| Formula | Symmetry | System | Theory | Remark | Result | experiment |
|---|---|---|---|---|---|---|
| CsMnBr3 | P63/mmc | +2% biaxial strain in the (0001) plane, other dimensions held | r2SCAN | not the ground state | maximum local spin moment 4.605 μB; M_orb for the most magnetic atomic species 0.013 μB; energy relative to the unstrained structure 2.724 meV/atom; mean in-plane stress (negative in compression) 0.611 GPa | unstrained CsMnBr3 (CsNiCl3 type, P63/mmc): ordered moment 3.5 μB (for Mn, 4.5 K) |
| La2Al4O9 | Pbam | - | r2SCAN shifted to the HSE06 gap | - | refractive index in the long-wavelength limit 1.84; clamped-ion dielectric permittivity ε(∞) 3.38; n at 589 nm 1.86; optical anisotropy Δn in the long-wavelength limit 0.067; birefringence (λ = 589 nm) 0.071; ν_d 45 | - |
| Ca2Pd3In | R-3m | - | MACE-MPA-0 (machine-learned potential) | - | formation energy from the elements -0.73 eV atom⁻¹ | - |
| PtCoO2 delafossite | - | - | PBEsol | - | density of states within about 0.4 eV of the Fermi energy 0.250 states/eV per atom | - |
| Ru2In2Ga | P4/mbm | - | r2SCAN | - | mean Bader atomic volume of ruthenium 18.4 Å3; mean Bader atomic volume of indium 17.5 Å3; mean Bader atomic volume of gallium 14.9 Å3 | - |
| Cu2CdSiS4 | I-42m | electrons | HSE06 with spin–orbit coupling | - | S (300 K, doping 1e+18 cm⁻³) -305 μV/K; S (300 K, doping 1e+19 cm⁻³) -130 μV/K; S (300 K, doping 1e+20 cm⁻³) -35 μV/K | - |
| RbCuPdF5 | Pnma | - | r2SCAN shifted to the HSE06 gap | - | RI at 589 nm (along a) 1.63; n (E ∥ b, λ = 589 nm) 1.75; refractive index n_c at 589 nm 1.74 | - |
| Au5Se | P-62m | - | HSE06 | doubtful: it includes the strain energy of another functional's geometry | formation energy from the elements 0.15 eV atom⁻¹ | - |
| BaAg3Ga2 | Cmcm | - | r2SCAN | - | nearest-neighbour Ag–Ga distance 2.64 Å; nearest-neighbour Ba–Ag distance 3.43 Å | - |
| Zr4N3 | I4/mmm | - | r2SCAN | - | incompressibility 217 GPa | - |
| NiPS3 | C2/m | - | r2SCAN+D4 | in its own antiferromagnetic order | net magnetic moment μ 0.00 μB per atom | - |
| HfZr3C2Sb2 | P3m1 | - | r2SCAN | - | ρλ along the worst axis 20.7 ×10⁻¹⁶ Ω m² | - |
| RbAgAsCl6 | C2 | cell parameters taken from KAgAsCl6 | r2SCAN | doubtful: two programs disagree under PBEsol | average distance from the Rb site to its 6 nearest neighbors 3.210 Å | - |
| ZrTi2N | Cmmm | (110) surface, ending in Zr over Ti and, on the other side, ending in Ti over N | r2SCAN | - | average surface energy of the two slab faces 2.38 J m-2; half the trace of the mean surface stress tensor (tensile positive) 1.6 N/m | - |
| La3IrBr3 | I4132 | - | r2SCAN+rVV10 | - | C11 38.9 GPa; C12 29.9 GPa; C44 12.3 GPa | - |
| defect chalcopyrite MgGa2Se4 | - | electrons as charge carriers | r2SCAN with spin–orbit coupling | - | S (600 K, doping 1e+18 cm⁻³) -391 μV/K; S (600 K, doping 1e+19 cm⁻³) -203 μV/K; S (600 K, doping 1e+20 cm⁻³) -73 μV/K | - |